PET-OMAD-S (machine-learned potential) gives intermetallic LaZn<sub>5</sub> (space group P6/mmm, no. 191) a unit cell volume (Z = 1) of 104.1 Å³.
rSCAN predicts that half-Heusler TaFeSb has a unit cell volume (Z = 4) of 206.7 Å³.
BLYP predicts that Pb2TeS (space group P-4m2) has a unit cell volume of 179.7 Å³ and a number of atoms in the cell of 4.
r2SCAN+U gives the nickel iron oxide Ni<sub>13</sub>FeO<sub>14</sub> (space group P-1, no. 2) a unit cell volume (Z = 1) of 258.2 Å³.
HSEsol gives the magnesium indium gallium telluride MgInGaTe<sub>4</sub> (space group P3m1, no. 156) a unit cell volume (7 atoms) of 223.9 Å³ and a volume per atom of 31.99 Å³.
MACE-MPA-0 (machine-learned potential) predicts that the zirconium scandium nitride Zr<sub>3</sub>ScN<sub>4</sub> (space group Pm-3m, no. 221) has a unit cell volume (Z = 1) of 96.22 Å³ and a volume per atom of 12.03 Å³.
r2SCAN+D3(BJ) gives the tungsten hafnium sulfide WHfS<sub>4</sub> (space group P-3m1, no. 164) a unit cell volume (Z = 2) of 238.7 Å³.
HSEsol predicts that the cesium cadmium arsenide CsCdAs (space group P6<sub>3</sub>/mmc, no. 194) has a unit cell volume of 203.2 Å³, a number of atoms in the cell of 6 and a volume per atom of 33.86 Å³.
HISS gives the calcium rhodium nickel germanide Ca<sub>2</sub>RhNiGe<sub>2</sub> (space group P-4m2, no. 115) a unit cell volume (Z = 1) of 119.0 Å³.
r2SCAN+rVV10 predicts that LaAgTiO4 (space group P4/nmm) has a unit cell volume (Z = 2) of 184.5 Å³.
r2SCAN predicts that the zinc titanium chloride ZnTiCl<sub>6</sub> (space group Fm-3m, no. 225) has a unit cell volume (Z = 4) of 874.9 Å³ and a volume per atom of 27.34 Å³.
PET-OMat-S (machine-learned potential) predicts that Sb6Al2N7P (space group Cm) has a unit cell volume (32 atoms) of 543.1 Å³.
r2SCAN predicts that the calcium yttrium selenide Ca<sub>2</sub>YSe<sub>3</sub> (space group P-3m1, no. 164) has a unit cell volume of 150.8 Å³ and a number of formula units Z of 1.
r2SCAN, at 300 K with vibrations predicts that intermetallic MgCu<sub>2</sub> (space group Fd-3m, no. 227) has a unit cell volume of 342.2 Å³ and a number of atoms in the cell of 24.
r2SCAN predicts that AgPtAu6 (space group I4/mmm) has a unit cell volume (Z = 2) of 275.4 Å³.
HSE06 predicts that the magnesium zinc cadmium selenide Mg<sub>4</sub>Zn<sub>3</sub>CdSe<sub>8</sub> (space group C2, no. 5) has a unit cell volume of 812.4 Å³ and a number of formula units Z of 2.